First-principles data

When Ba3As2P in P-62m, No. 189 is calculated with PET-OMat-S+D3(BJ) (machine-learned potential), the G_Hill is 15.82 GPa, the Young's modulus (Voigt–Reuss–Hill average) is 41.42 GPa, the stiffness matrix element C11 is 52.00 GPa, the stiffness matrix element C12 is 30.17 GPa, the stiffness matrix element C13 is 26.62 GPa and the stiffness matrix element C33 is 54.81 GPa.
We ran PET-OMat-S (machine-learned potential) on CdCo3Al2 in P4/mmm, No. 123 and found that its G_Hill is 85.25 GPa, its Young's modulus (Voigt–Reuss–Hill average) is 214.2 GPa, its stiffness matrix element C11 is 235.9 GPa, its stiffness matrix element C12 is 100.4 GPa, its stiffness matrix element C13 is 108.5 GPa and its stiffness matrix element C33 is 211.8 GPa.
We ran LDA on Na2SnI4 in Cmmm, No. 65 and found that its G_Hill is 8.41 GPa, its Young's modulus (Voigt–Reuss–Hill average) is 21.44 GPa, its νH is 0.274, its longitudinal wave velocity of the polycrystalline aggregate is 2.417 km s⁻¹ and its polycrystalline transverse sound velocity is 1.349 km s⁻¹.
When BaAgAl3 in I4mm, No. 107 is calculated with PET-OMat-S (machine-learned potential), the G_Hill is 27.55 GPa, the Young's modulus (Voigt–Reuss–Hill average) is 69.78 GPa, the stiffness matrix element C11 is 85.55 GPa, the stiffness matrix element C12 is 20.60 GPa, the stiffness matrix element C13 is 41.33 GPa and the stiffness matrix element C33 is 70.45 GPa.